HSE06 + SOC run on BaAu2Se2 (I41/amd), electrons finished: highest power factor over relaxation time (300 K) = 6.2 ×10¹⁰ W/(m K² s), highest power factor over relaxation time (600 K) = 17 ×10¹⁰ W/(m K² s), highest power factor over relaxation time (900 K) = 32 ×10¹⁰ W/(m K² s)
HSE06 + SOC run on Zn5Al2S8 (#119), holes finished: highest power factor over relaxation time (300 K) = 20 ×10¹⁰ W/(m K² s), highest power factor over relaxation time (600 K) = 39 ×10¹⁰ W/(m K² s), highest power factor over relaxation time (900 K) = 48 ×10¹⁰ W/(m K² s)
HSE06 + SOC run on Au2S (Pn-3m), holes finished: highest power factor over relaxation time (with a coefficient of at least 100 microvolt per K, 600 K) = 9.0 ×10¹⁰ W/(m K² s)
HSE06 + SOC run on h-YInO3, electrons as charge carriers finished: highest power factor over relaxation time (300 K) = 2.5 ×10¹⁰ W/(m K² s), highest power factor over relaxation time (600 K) = 7.4 ×10¹⁰ W/(m K² s), highest power factor over relaxation time (900 K) = 13 ×10¹⁰ W/(m K² s)
HSE06 + SOC run on TaB (Cmcm), electrons finished: highest power factor over relaxation time (300 K) = 7.2 ×10¹⁰ W/(m K² s), highest power factor over relaxation time (600 K) = 25 ×10¹⁰ W/(m K² s), highest power factor over relaxation time (900 K) = 48 ×10¹⁰ W/(m K² s)
r²SCAN + SOC run on BaCaTa2O7 (#71), holes finished: highest power factor over relaxation time (300 K) = 10 ×10¹⁰ W/(m K² s), highest power factor over relaxation time (600 K) = 15 ×10¹⁰ W/(m K² s), highest power factor over relaxation time (900 K) = 20 ×10¹⁰ W/(m K² s)
HSE06 + SOC run on PbS3 (P21/m), holes finished: highest power factor over relaxation time (300 K) = 4.0 ×10¹⁰ W/(m K² s), highest power factor over relaxation time (600 K) = 11 ×10¹⁰ W/(m K² s), highest power factor over relaxation time (900 K) = 20 ×10¹⁰ W/(m K² s)
HSE06 + SOC run on BaGaGeH (#156), holes finished: highest power factor over relaxation time (300 K) = 7.1 ×10¹⁰ W/(m K² s), highest power factor over relaxation time (600 K) = 30 ×10¹⁰ W/(m K² s), highest power factor over relaxation time (900 K) = 63 ×10¹⁰ W/(m K² s)
r²SCAN + SOC run on Cu2HgSiS4 (I-42m), holes (remark: The undoped crystal's own electrons and holes change the coefficient by 10 μV/K or more up to 10¹⁸ per cm³ at 600 K and up to 10¹⁹ at 900 K, and the second set's often at heavier doping and lower temperature too. Those values, of which some even have their sign reversed, hang on the gap, and on giving electrons and holes the same relaxation time. r2SCAN usually makes a gap too narrow. HSE06 gives these bands a gap of 1.56 eV) finished: highest power factor over relaxation time (300 K) = 26 ×10¹⁰ W/(m K² s), highest power factor over relaxation time (600 K) = 64 ×10¹⁰ W/(m K² s), highest power factor over relaxation time (900 K) = 81 ×10¹⁰ W/(m K² s)
r²SCAN + SOC run on Ba2ZnAsN (#11), holes (remark: The undoped crystal's own electrons and holes change the coefficient by 10 μV/K or more up to 10¹⁸ per cm³ at 900 K, and the second set's often at heavier doping and lower temperature too. Those values hang on the gap, and on giving electrons and holes the same relaxation time. r2SCAN usually makes a gap too narrow. HSE06 gives these bands a gap of 1.31 eV) finished: highest power factor over relaxation time (300 K) = 12 ×10¹⁰ W/(m K² s), highest power factor over relaxation time (600 K) = 22 ×10¹⁰ W/(m K² s), highest power factor over relaxation time (900 K) = 29 ×10¹⁰ W/(m K² s)
r²SCAN + SOC run on NaLiS (#129), holes finished: highest power factor over relaxation time (300 K) = 27 ×10¹⁰ W/(m K² s), highest power factor over relaxation time (600 K) = 57 ×10¹⁰ W/(m K² s), highest power factor over relaxation time (900 K) = 77 ×10¹⁰ W/(m K² s)
r²SCAN + SOC run on Rb2SiS3 (#12), holes finished: highest power factor over relaxation time (300 K) = 6.8 ×10¹⁰ W/(m K² s), highest power factor over relaxation time (600 K) = 7.6 ×10¹⁰ W/(m K² s), highest power factor over relaxation time (900 K) = 8.2 ×10¹⁰ W/(m K² s)
HSE06 + SOC run on Bi3ScS6 (#11), holes finished: highest power factor over relaxation time (300 K) = 3.9 ×10¹⁰ W/(m K² s), highest power factor over relaxation time (600 K) = 8.9 ×10¹⁰ W/(m K² s), highest power factor over relaxation time (900 K) = 15 ×10¹⁰ W/(m K² s)
r²SCAN + SOC run on InGa2N3 (#36), holes finished: highest power factor over relaxation time (300 K) = 13 ×10¹⁰ W/(m K² s), highest power factor over relaxation time (600 K) = 36 ×10¹⁰ W/(m K² s), highest power factor over relaxation time (900 K) = 60 ×10¹⁰ W/(m K² s)
HSE06 + SOC run on Ba2BiInS5 (Cmc21), electrons finished: highest power factor over relaxation time (300 K) = 9.9 ×10¹⁰ W/(m K² s), highest power factor over relaxation time (600 K) = 19 ×10¹⁰ W/(m K² s), highest power factor over relaxation time (900 K) = 26 ×10¹⁰ W/(m K² s)
r²SCAN + SOC run on ZnGa2TeSe3 (#1), electrons as charge carriers finished: highest power factor over relaxation time (300 K) = 4.8 ×10¹⁰ W/(m K² s), highest power factor over relaxation time (600 K) = 19 ×10¹⁰ W/(m K² s), highest power factor over relaxation time (900 K) = 39 ×10¹⁰ W/(m K² s)